Calculated properties

compound, symmetry, method, result
ordered Hf₀.₅Zr₀.₅In, Cmmm, r2SCAN, zz component of the Hf electric-field-gradient tensor in its principal axis system 15.5 ×10²¹ V/m²; quadrupole asymmetry parameter for hafnium 0.12; magnitude of the Hf quadrupole coupling constant 1260 MHz; highest nuclear quadrupole resonance frequency of hafnium 270 MHz; zz component of the Zr electric-field-gradient tensor in its principal axis system 5.24 ×10²¹ V/m²; quadrupole asymmetry parameter for zirconium 0.19
C2H5CuINS, P31c, r²SCAN+rVV10, zz component of the I electric-field-gradient tensor in its principal axis system 26.6 ×10²¹ V/m²; quadrupole asymmetry parameter for iodine 0.57; magnitude of the I quadrupole coupling constant 442 MHz; highest nuclear quadrupole resonance frequency of iodine 126 MHz
K4MgZnSn2, C2/m, r2SCAN, zz component of the Sn electric-field-gradient tensor in its principal axis system 2.04 ×10²¹ V/m²; quadrupole asymmetry parameter for tin 0.06
TlCuNpSe₃, Cmcm, r²SCAN+rVV10, zz component of the Tl electric-field-gradient tensor in its principal axis system 3.29 ×10²¹ V/m²; quadrupole asymmetry parameter for thallium 0.25; zz component of the Cu electric-field-gradient tensor in its principal axis system 0.44 ×10²¹ V/m²; quadrupole asymmetry parameter for copper 0.14; magnitude of the Cu quadrupole coupling constant 2.33 MHz; highest nuclear quadrupole resonance frequency of copper 1.17 MHz
Ba2Cu6GaSi, R-3m, r2SCAN, zz component of the Si electric-field-gradient tensor in its principal axis system 1.00 ×10²¹ V/m²; quadrupole asymmetry parameter for silicon 0.00
Pd₃In₂Se₂, R-3m, r2SCAN, zz component of the Se electric-field-gradient tensor in its principal axis system 1.17 ×10²¹ V/m²; quadrupole asymmetry parameter for selenium 0.00
Fr₂RbScAt₆, Fm-3m, r²SCAN+rVV10, zz component of the Fr electric-field-gradient tensor in its principal axis system 0.00 ×10²¹ V/m²; zz component of the Rb electric-field-gradient tensor in its principal axis system 0.00 ×10²¹ V/m²; zz component of the Sc electric-field-gradient tensor in its principal axis system 0.00 ×10²¹ V/m²; zz component of the At electric-field-gradient tensor in its principal axis system 36.3 ×10²¹ V/m²; quadrupole asymmetry parameter for astatine 0.00
Rb₃K₄AgBr₈, C2/m, r²SCAN+rVV10, zz component of the Ag electric-field-gradient tensor in its principal axis system 4.42 ×10²¹ V/m²; quadrupole asymmetry parameter for silver 0.12